Formula; Symmetry; Theory; Result
MgSiS₄; No. 12; r²SCAN+rVV10; "cell volume 579.4 Å³; number of atoms in the cell 24"
alpha-elemental tin; No. 227; PET-OMAD-S (machine-learned potential); cell volume (8 atoms) 278.3 Å³
Rb₂NbCl₆; No. 225; r²SCAN+SOC; "cell volume 1023 Å³; number of atoms in the cell 36"
MgCd5Se6; R3; r²SCAN; "cell volume (hexagonal axes, Z = 3) 1024 Å³; volume per atom 28.45 Å³"
ErNi₂Al₃; No. 191; r²SCAN; "cell volume 277.4 Å³; number of atoms in the cell 18"
RbZnScTe₃; No. 63; r²SCAN+rVV10; cell volume (24 atoms) 761.0 Å³
Cs₂GaScO₄; No. 10; r²SCAN+D3(BJ); "cell volume 122.2 Å³; number of atoms in the cell 8"
B4AlNP4; R3m; r²SCAN; cell volume (hexagonal axes, Z = 3) 347.3 Å³
Co₂AgCu; No. 1; MACE-MPA-0 (machine-learned potential); cell volume (4 atoms) 52.40 Å³
Ba₂LuAsO₆; No. 225; BLYP; "cell volume (Z = 4) 574.3 Å³; volume per atom 14.36 Å³"
LaRhGa₅; No. 123; r²SCAN; "cell volume 136.0 Å³; number of atoms in the cell 7"
CaFeGa; No. 164; PBE; cell volume (Z = 4) 249.8 Å³